Calculated properties

Calculations on Mg1 Sn3 (space group P63/mmc) with r2SCAN yield a unit-cell volume (Z = 2) of 204.0 Å³. Calculations on SnGeTe2 (space group R-3m) with MACE-MPA-0 (machine-learned potential) yield a unit-cell volume (hexagonal axes) of 357.1 Å³ and a number of formula units Z of 3. Calculations on Bi2 Cs1 Rb1 Zn2 (space group P4mm) with PBEsol yield a unit-cell volume (6 atoms) of 201.2 Å³. Calculations on Ga1 In15 Sn4 (space group P4/mmm) with r2SCAN yield a unit-cell volume of 522.0 Å³ and a number of atoms in the cell of 20. Calculations on Al7 As3 P2 Sb2 (space group R3m) with PBEsol yield a unit-cell volume (hexagonal axes) of 999.9 Å³ and a number of atoms in the cell of 42. Calculations on Al1 Au3 (space group Pm-3m) with r2SCAN yield a unit-cell volume (4 atoms) of 67.16 Å³. With SevenNet-l3i5 (machine-learned potential), we obtain for Ge1 S2 Sn1 (space group P4/mmm) a unit-cell volume (4 atoms) of 90.80 Å³. Calculations on As1 In1 Li1 (space group P-3m1) with PBEsol+D3(BJ) yield a unit-cell volume (Z = 2) of 131.4 Å³. With LDA, we obtain for GeSnS2Te2 (space group P-3m1) a unit-cell volume of 143.1 Å³ and a number of formula units Z of 1. With LDA, we obtain for Al1 Ga2 N1 P2 (space group P3m1) a unit-cell volume of 101.0 Å³ and a number of atoms in the cell of 6. Calculations on Ge6 Hf1 Ir6 (space group P6/mmm) with PBEsol yield a unit-cell volume of 202.6 Å³ and a number of formula units Z of 1. Calculations on Ti2AlCu (space group P4mm) with AM05 yield a unit-cell volume of 59.59 Å³, a number of formula units Z of 1 and a volume per atom of 14.90 Å³.